r2SCAN predicts that Sr<sub>2</sub>Pd<sub>12</sub>Ga<sub>7</sub>(0001) (space group P-6) has a surface energy of 1.2 J/m2.
r2SCAN predicts that SrZrN<sub>2</sub>(10-14) (space group R-3m) has a surface energy of 0.8 J/m2.
PBEsol predicts that TiTa<sub>2</sub>NbC<sub>4</sub>(110) (space group P4/mmm) (thickness t = 4.4 Å) has a surface energy of 2.0 J/m2.
r2SCAN predicts that the (010) surface of Co8Pt3 (space group C2/m) (ending in Co8Pt3 over Co8Pt3) has a surface energy of 2.3 J/m2.
r²SCAN+rVV10+SOC gives the (001) surface of TaMoB (space group Cmcm) (6.3 Å film) a surface energy of 3.9 J/m2.
r2SCAN predicts that Na<sub>4</sub>AuTl(001) (space group Fmmm) (top layer half a plane of Na, then Tl) has a surface energy of 0.5 J/m2.
PET-MAD-S 1.6 (machine-learned potential) predicts that the (110) surface of Ru2Al3 (space group I4/mmm) (6.5 Å film) has a surface energy of 2.3 J/m2.
r2SCAN gives the (010) surface of Sc5ZrRh6 (space group Cmmm) (6.7 Å film) a surface energy of 1.7 J/m2.
r2SCAN gives CdGa<sub>10</sub>O<sub>16</sub>(0001) (space group R3m) a surface energy of 0.9 J/m2.
HSE06 gives the (010) surface of Ag2AsSe3 (space group Imm2) (18.0 Å film) (remark: doubtful: it includes the strain energy of another functional's geometry) a surface energy of 0.2 J/m2.
r²SCAN+SOC gives FrTl<sub>2</sub>Cl<sub>3</sub>(100) (space group I4/mmm) (thickness t = 7.0 Å) (remark: doubtful: it includes the strain energy of another functional's geometry) a surface energy of 0.2 J/m2.
r2SCAN gives the (20-25) surface of Hf6Zn7 (space group R-3m) a surface energy of 1.9 J/m2.
r2SCAN predicts that TlZrTe<sub>2</sub>(0001) (space group P-3m1) has a surface energy of 0.2 J/m2.
r²SCAN+U predicts that Li<sub>2</sub>MnW<sub>2</sub>O<sub>8</sub>(-111) (space group P-1) has a surface energy of 0.7 J/m2.
r2SCAN predicts that Na<sub>2</sub>ZnPtO<sub>4</sub>(111) (space group P2/m) has a surface energy of 1.0 J/m2.
r2SCAN predicts that the (221) surface of Sr3Sn5 (space group Cmcm) (remark: perhaps lowered by a distortion) has a surface energy of 0.5 J/m2.
PBEsol gives the (110) surface of BeSnSb2 (space group I-42d) (14.9 Å film) a surface energy of 0.7 J/m2.
r2SCAN gives MgRuO<sub>4</sub>(110) (space group P2/c) (top layer 2 O (out of 3 O), then O (out of 3 O) and O) a surface energy of 0.8 J/m2.
r2SCAN gives the (112) surface of Li3PO4 (space group I-42m) a surface energy of 1.0 J/m2.
r2SCAN gives ThCr2Si2-type PrNi<sub>2</sub>As<sub>2</sub>(001) (top layer half a plane of Pr, then As) a surface energy of 1.1 J/m2.
r2SCAN gives the (001) surface of Er2Ni2In (space group Cmmm) (ending in half a plane of Er over Ni2In) a surface energy of 1.6 J/m2.
r2SCAN predicts that Pd<sub>2</sub>Al(107) (space group I4/mmm) has a surface energy of 1.6 J/m2.
r2SCAN predicts that Co<sub>4</sub>Pt<sub>5</sub>(301) (space group I4/mmm) has a surface energy of 1.8 J/m2.
r2SCAN predicts that the (100) surface of Sc3PN (space group Cmcm) (ending in Sc3PN over Sc3PN) has a surface energy of 1.7 J/m2.